{"compound": "In2AlGaSe4", "space_group": "I-42m", "method": "r2SCAN+SOC", "volume of the conventional unit cell [Å³]": 411.7, "number of atoms in the cell": 16, "volume per atom [Å³]": 25.73}
{"compound": "BaZr6O13", "space_group": "P-1", "method": "r2SCANh", "volume of the conventional unit cell (Z = 2) [Å³]": 556.4}